## MgAl2Se4 (R-3m), Se on Al's site
r2SCAN+rVV10 with HSE06 band edges results
remark: further charges may be stable
zero phonon line (electron capture at charge 0): 1.33 eV
relaxation energy (electron capture at charge 0): 0.58 eV
mean phonon energy (electron capture at charge 0): 26 meV
lower bound on the Huang Rhys factor (electron capture at charge 0): 22.5
classical barrier to nonradiative capture (electron capture at charge 0): 0.25 eV
emission peak if radiative (electron capture at charge 0): 0.76 eV

## hexagonal CuY3GeSe7 (#173), point defect V_Ge
r2SCAN with HSE06 band edges results
remark: further charges may be stable
zero phonon line (electron capture at charge +1): 1.12 eV
relaxation energy (electron capture at charge +1): 0.43 eV
mean phonon energy (electron capture at charge +1): 16 meV
lower bound on the Huang Rhys factor (electron capture at charge +1): 26.4
classical barrier to nonradiative capture (electron capture at charge +1): 0.28 eV
emission peak if radiative (electron capture at charge +1): 0.70 eV